| compound | symmetry | theory | result |
|---|---|---|---|
| RuNiSi2 | P21 | GGA-PBEsol | cell volume 95.68 Å³; number of formula units Z 2 |
| SnSe | R3̄m, no. 166 | optB86b-vdW | volume of the unit cell (hexagonal axes, Z = 6) 344.2 Å³; volume per atom 28.68 Å³ |
| In₃Al₃Sb₄As₂ | P3m1, no. 156 | PET-OMat-S (machine-learned potential) | volume of the conventional unit cell (12 atoms) 370.9 Å³ |
| Co₂ZrIn | Fm3̄m, no. 225 | r²SCAN | conventional cell volume 249.9 Å³; number of atoms in the cell 16; volume per atom 15.62 Å³ |
| K₂TlBiCl₆ | P2₁, no. 4 | r2SCAN+rVV10 | unit cell volume 614.2 Å³; number of atoms in the cell 20; volume per atom 30.71 Å³ |
| Cu₆Zn₈Ge | R3̄, no. 148 | r²SCAN | cell volume V (hexagonal axes) 639.0 Å³; number of formula units Z 3; volume per atom 14.20 Å³ |
| Y₂Si₃ | Imm2, no. 44 | r²SCAN | volume of the conventional unit cell 215.0 Å³; number of formula units Z 2 |
| Na₃AgC₄ | C2/m, no. 12 | r²SCAN | unit-cell volume 290.4 Å³; number of atoms in the cell 16 |
| Mg₁₆Cd₇Sb₂Te₂₃ | P1, no. 1 | HSEsol | volume of the unit cell (48 atoms) 1608 Å³; volume per atom 33.51 Å³ |
| LiMg2Te2I | Cmc21 | r2SCAN+rVV10 | cell volume 794.6 Å³; number of formula units Z 4 |
| CsRb₃C₄N₄ | Fmm2, no. 42 | MACE-MPA-0 (machine-learned potential) | unit cell volume 1319 Å³; number of atoms in the cell 48; volume per atom 27.49 Å³ |
| Cs2GaSnBr6 | R3m | r2SCAN+rVV10 | unit cell volume (hexagonal axes) 2125 Å³; number of formula units Z 6 |